Computed values

* BiGaNi2 (Pmn21): MACE-MPA-0 (machine-learned potential) unit-cell volume 130.0 Å³, number of atoms in the cell 8
* InAlCo4Zr4 (C2/m): r2SCAN unit-cell volume 328.5 Å³, number of formula units Z 2
* TaCl3 (C2/m): PET-OMat (a learned potential that was trained on PBE), at its own relaxed structure and not DFT's unit-cell volume 427.0 Å³, number of formula units Z 4, volume per atom 26.69 Å³
* SnGe5Se5Te (P3m1): PET-OMat-S (machine-learned potential) unit-cell volume 304.4 Å³, number of atoms in the cell 12, volume per atom 25.37 Å³
* K2MgSiO4 (C2221): r2SCAN unit-cell volume 479.4 Å³, number of formula units Z 4, volume per atom 14.98 Å³
* CrZrN2 (P-6): SevenNet-l3i5 (machine-learned potential) unit-cell volume (Z = 3) 131.5 Å³, volume per atom 10.96 Å³
* Ni2SeS (P-4): r2SCAN+rVV10 unit-cell volume 248.0 Å³, number of formula units Z 4, volume per atom 15.50 Å³
* NiPo2 (P-3m1): r2SCAN unit-cell volume 77.82 Å³, number of formula units Z 1